Sr4Hf3O10 (space group I4/mmm), -0.5% biaxial strain in the (110) plane by r2SCAN → strain along the (110) plane normal 0.357 %
ZrS (space group P4/nmm), +1.5% biaxial strain in the (110) plane by r2SCAN → strain along the (110) plane normal -0.477 %
Al3Ru2 (space group I4/mmm), -3% biaxial strain parallel to (110) by r2SCAN → strain along the (110) plane normal 1.773 %